Formula  Space group  Functional  Remark  Result
CaAu3Zn3  P63/m  DFT (r2SCAN)  -  cell volume V 255.7 Å³; number of formula units Z 2; volume per atom 18.26 Å³
Y2ScGa6  P6/mmm, #191  DFT (r2SCAN)  -  cell volume V 180.9 Å³; number of formula units Z 1; volume per atom 20.10 Å³
Zn3SeTe2  I-4m2, #119  PET-MAD-S 1.6 (machine-learned potential)  -  cell volume V 318.3 Å³; number of formula units Z 2
Tl2O  P-3m1  optB86b-vdW  -  cell volume V 70.08 Å³; number of formula units Z 1
WC-type vanadium nitride  -  DFT-PBEsol  -  cell volume V (Z = 1) 16.71 Å³
Rb2AsSnH  P2_1/m, #11  DFT (r2SCAN)  -  cell volume V 318.4 Å³; number of formula units Z 2
Ca2NbO3N  Pca2_1, #29  DFT (r2SCAN)  -  cell volume V (28 atoms) 378.8 Å³
Rb3HoY2Se6  C2/m, #12  r2SCAN+rVV10  -  cell volume V (24 atoms) 720.0 Å³
BaZr2S4  Cmcm, #63  DFT (r2SCAN)  -  cell volume V (28 atoms) 634.5 Å³
HfZrSi2  P2_1/m, #11  DFT-PBEsol  -  cell volume V 135.8 Å³; number of formula units Z 2
AlGa3O6  R3  DFT-PBEsol  -  cell volume V (hexagonal axes) 282.3 Å³; number of formula units Z 3; volume per atom 9.410 Å³
Y3Sc3B2N8  R3m, #160  DFT-PBEsol  -  cell volume V (hexagonal axes, Z = 3) 520.1 Å³
Y2Ni2Cu3  C2/m, #12  DFT-PBEsol  -  cell volume V (14 atoms) 219.7 Å³; volume per atom 15.69 Å³
Ca2Rh3Si  R-3m, #166  DFT (r2SCAN)  -  cell volume V (hexagonal axes) 307.4 Å³; number of formula units Z 3
Sc4Zr2In2ON  I4/mmm, #139  MS-PBEl  -  cell volume V (Z = 2) 360.1 Å³; volume per atom 18.01 Å³
MgFeCl6  R-3  DFT-PBEsol  doubtful  cell volume V (hexagonal axes) 483.4 Å³; number of formula units Z 3
WMoO6  P2_1/m, #11  MACE-MPA-0 (machine-learned potential)  -  cell volume V (16 atoms) 233.1 Å³
Tl2Tm2PaS6  C2/m, #12  r2SCAN+rVV10  -  cell volume V 608.3 Å³; number of atoms in the cell 22
FeBeSi  I4mm  DFT (r2SCAN)  -  cell volume V 57.12 Å³; number of atoms in the cell 6
SrNiSn3  I4mm, #107  DFT (LDA)  -  cell volume V (Z = 2) 231.1 Å³
Mo5Si2N4Te6S2  P3, #143  hybrid DFT (HSE06)  -  cell volume V (38 atoms) 790.0 Å³; volume per atom 20.79 Å³
pilsenite (Bi4Te3)  R-3m, #166  DFT-PBEsol  -  cell volume V (hexagonal axes) 708.3 Å³; number of atoms in the cell 21
VZr3Ti2N6  P-3m1, #164  DFT-PBEsol  -  cell volume V (12 atoms) 124.8 Å³
Mg4GaSn5  P4/mmm, #123  DFT-PBEsol  -  cell volume V 231.1 Å³; number of atoms in the cell 10
Ti6In2O  P-3m1  MACE-MPA-0 (machine-learned potential)  -  cell volume V 147.2 Å³; number of atoms in the cell 9
cesium iodide  P6_3/mmc, #194  PET-OMat-S (machine-learned potential)  -  cell volume V 242.7 Å³; number of formula units Z 2
Sc5Mg4Hf  P4/mmm, #123  DFT (r2SCAN)  -  cell volume V (Z = 1) 234.2 Å³
TiNi4Ga  C2/m, #12  PET-OMat-S (machine-learned potential)  -  cell volume V 144.3 Å³; number of atoms in the cell 12; volume per atom 12.03 Å³
Hf2RuPt  Pmmm  DFT (r2SCAN)  -  cell volume V 69.81 Å³; number of formula units Z 1; volume per atom 17.45 Å³
La2PSe  P4/mmm, #123  DFT (LDA)  -  cell volume V 106.3 Å³; number of atoms in the cell 4
Ba3Y2Th3O12  P-3m1, #164  DFT (r2SCAN)  -  cell volume V (20 atoms) 327.2 Å³; volume per atom 16.36 Å³
cubic perovskite strontium ferrate(IV)  Pm-3m, #221  DFT (r2SCAN)  -  cell volume V 56.15 Å³; number of formula units Z 1